DFT-PBEsol predicts that NiHf₂Si₂ [No. 12] has a cell volume of 305.2 Å³ and a number of formula units Z of 4.
PET-OMat-S (machine-learned potential) predicts that NbFeLiO₄ [No. 74] has a cell volume (28 atoms) of 337.5 Å³.
r2SCAN+rVV10 gives C₂₁H₁₆NOP [No. 2] a cell volume (Z = 2) of 807.2 Å³.
DFT-r2SCAN predicts that NiZrAs [No. 62] has a cell volume (Z = 4) of 183.7 Å³.
DFT-PBEsol gives Sr2Cr3O3S2 [Pbam] a cell volume of 295.2 Å³ and a number of formula units Z of 2.
MACE-MPA-0 (machine-learned potential) predicts that Ta₂HfC₂Si [No. 156] has a cell volume of 80.48 Å³ and a number of atoms in the cell of 6.
DFT-r2SCAN predicts that Zn2NiO4 [Imma] has a cell volume of 282.8 Å³, a number of formula units Z of 4 and a volume per atom of 10.10 Å³.
GFN1-xTB (tight binding) gives Al₄GaInP₆ [No. 8] a cell volume of 535.4 Å³ and a number of atoms in the cell of 24.